{"compound": "BaWO4", "space_group": "I41/amd", "method": "r2SCAN", "highest polar longitudinal frequency [cm-1]": 913}
{"compound": "BaCoRuO6", "space_group": "P312", "method": "r2SCAN+U and HSE06", "highest polar longitudinal frequency [cm-1]": 706}
{"compound": "K3Cu3As2", "space_group": "R-3m", "method": "r2SCAN", "highest polar longitudinal frequency [cm-1]": 298}
{"compound": "M-type LuTaO4", "space_group": "C2/c", "method": "r2SCAN", "highest polar longitudinal frequency [cm-1]": 832}